| compound | space group | theory | occupation n_5d per Pt atom | centre of gravity of the occupied Pt 5d states with respect to the Fermi energy [eV] | occupation n_5s per Sn atom | centre of gravity of the occupied Sn 5s states with respect to the Fermi energy [eV] | occupation n_5p per Sn atom | centre of gravity of the occupied Sn 5p states with respect to the Fermi energy [eV] |
|---|---|---|---|---|---|---|---|---|
| La2Pd3PtSn4 | P-4m2 | r²SCAN | 9.1 | -3.33 | 1.4 | -7.74 | 2.7 | -2.99 |